First-principles data

Within self-consistent phonons (a learned potential corrected by r2SCAN, on DFT's structure as the potential relaxed it when warm), Sr3Sc2O6 (space group I4/mmm) is found to have a F_vib(300 K, SCPH, r2SCAN-corrected MLIP) of 16.0 meV per atom, an equilibrium volume at room temperature (SCPH, r2SCAN-corrected MLIP) of 15.21 Å³/atom and a SCPH anharmonicity parameter σ at room temperature with an interatomic potential corrected to the r2SCAN level of 0.233.